Calculated properties

Formula; Symmetry; System; Method; Remark; Result
AuSeO3; P-1; F on O's site, site 2i at 0.39 0.06 0.82; r²SCAN+rVV10 with HSE06 band edges; -; "zero-phonon energy for hole capture at a centre of charge 0 1.17 eV; classical NMP hole-capture barrier (initial charge state 0) 0.04 eV"
Li2PdO2; Immm; N-on-O substitution (NO); r²SCAN with HSE06 band edges; -; "zero-phonon energy for hole capture at a centre of charge -1 2.16 eV; lattice reorganization energy λ (h⁺ capture, initial q = -1) 0.48 eV; average phonon energy for hole capture in charge state -1 71 meV; lower-bound estimate of the Huang–Rhys parameter S for hole trapping in charge state -1 6.8; classical NMP hole-capture barrier (initial charge state -1) 1.46 eV; peak emission energy Eem for hole capture at charge -1 (if radiative) 1.68 eV"
ordered Ga0.75Al0.25P; I-42m; Cr-on-Ga substitution (CrGa), Wyckoff position 2a (0, 0, 0); r²SCAN with HSE06 band edges; -; "zero-phonon energy for hole capture at a centre of charge -1 1.35 eV; lattice reorganization energy λ (h⁺ capture, initial q = -1) 0.16 eV; average phonon energy for hole capture in charge state -1 31 meV; lower-bound estimate of the Huang–Rhys parameter S for hole trapping in charge state -1 5.0; classical NMP hole-capture barrier (initial charge state -1) 2.31 eV; peak emission energy Eem for hole capture at charge -1 (if radiative) 1.20 eV"
ordered Hg0.25Cd0.75Te; I-42m; Hg vacancy defect (VHg); r²SCAN+rVV10 with HSE06 band edges; -; "ZPL energy for electron capture by the -1 charge state 0.71 eV; lattice reorganization energy λ (e⁻ capture, initial q = -1) 0.35 eV; mean phonon energy ħω for electron capture at q = -1 9 meV; S (Huang–Rhys, lower bound) for e⁻ capture at q = -1 37.0; classical barrier for electron capture by multiphonon emission at a center of charge -1 0.09 eV; emission maximum assuming radiative electron capture by a center of charge -1 0.36 eV"
SrSb2F12; P-1; Cr on Sb's site; r²SCAN+rVV10 with HSE06 band edges; -; "zero-phonon energy for hole capture at a centre of charge -1 4.05 eV; lattice reorganization energy λ (h⁺ capture, initial q = -1) 1.22 eV; average phonon energy for hole capture in charge state -1 58 meV; lower-bound estimate of the Huang–Rhys parameter S for hole trapping in charge state -1 21.2; classical NMP hole-capture barrier (initial charge state -1) 1.63 eV; peak emission energy Eem for hole capture at charge -1 (if radiative) 2.83 eV"
ilmenite-type LiNbO3; R-3; Mn on Li's site; r²SCAN with HSE06 band edges; further charges may be stable; "ZPL energy for electron capture by the +2 charge state 2.84 eV; lattice reorganization energy λ (e⁻ capture, initial q = +2) 1.06 eV; mean phonon energy ħω for electron capture at q = +2 63 meV; S (Huang–Rhys, lower bound) for e⁻ capture at q = +2 16.7; classical barrier for electron capture by multiphonon emission at a center of charge +2 0.75 eV; emission maximum assuming radiative electron capture by a center of charge +2 1.78 eV"
BiB3O6; Pca21; interstitial Bi; r²SCAN with HSE06 band edges; -; "zero-phonon energy for hole capture at a centre of charge +1 2.80 eV; lattice reorganization energy λ (h⁺ capture, initial q = +1) 0.77 eV; average phonon energy for hole capture in charge state +1 75 meV; classical NMP hole-capture barrier (initial charge state +1) 1.34 eV; peak emission energy Eem for hole capture at charge +1 (if radiative) 2.03 eV; spectral width of the emission at T = 300 K (h⁺ capture, initial q = +1) 0.60 eV"
Na5Pr4Si4O16F; I-4; F vacancy defect (VF); r²SCAN with HSE06 band edges; -; "zero-phonon energy for hole capture at a centre of charge 0 4.89 eV; average phonon energy for hole capture in charge state 0 49 meV; peak emission energy Eem for hole capture at charge 0 (if radiative) 3.50 eV"
Sr2GaAlSe5; Cmc21; Mg on Ga's site; r²SCAN+rVV10 with HSE06 band edges; further charges may be stable; "ZPL energy for electron capture by the 0 charge state 1.87 eV; lattice reorganization energy λ (e⁻ capture, initial q = 0) 0.69 eV; mean phonon energy ħω for electron capture at q = 0 25 meV; S (Huang–Rhys, lower bound) for e⁻ capture at q = 0 28.1; classical barrier for electron capture by multiphonon emission at a center of charge 0 0.50 eV; emission maximum assuming radiative electron capture by a center of charge 0 1.18 eV"
TeO3; R-3c; Sb on Te's site; r²SCAN with HSE06 band edges; further charges may be stable; "ZPL energy for electron capture by the 0 charge state 1.90 eV; lattice reorganization energy λ (e⁻ capture, initial q = 0) 1.03 eV; mean phonon energy ħω for electron capture at q = 0 55 meV; S (Huang–Rhys, lower bound) for e⁻ capture at q = 0 18.6; classical barrier for electron capture by multiphonon emission at a center of charge 0 0.18 eV; emission maximum assuming radiative electron capture by a center of charge 0 0.87 eV"
chalcopyrite zinc germanium diarsenide; -; antisite Ge on the Zn sublattice (GeZn); r²SCAN with HSE06 band edges; -; "zero-phonon energy for hole capture at a centre of charge +1 0.74 eV; lattice reorganization energy λ (h⁺ capture, initial q = +1) 0.18 eV; average phonon energy for hole capture in charge state +1 23 meV; lower-bound estimate of the Huang–Rhys parameter S for hole trapping in charge state +1 8.0; classical NMP hole-capture barrier (initial charge state +1) 0.42 eV; peak emission energy Eem for hole capture at charge +1 (if radiative) 0.56 eV"
PbSb2O6-type calcium metaantimonate; -; Fe-on-Sb substitution (FeSb); r²SCAN with HSE06 band edges; further charges may be stable; "zero-phonon energy for hole capture at a centre of charge -1 2.97 eV; lattice reorganization energy λ (h⁺ capture, initial q = -1) 0.69 eV; average phonon energy for hole capture in charge state -1 64 meV; lower-bound estimate of the Huang–Rhys parameter S for hole trapping in charge state -1 10.7; classical NMP hole-capture barrier (initial charge state -1) 1.90 eV; peak emission energy Eem for hole capture at charge -1 (if radiative) 2.28 eV"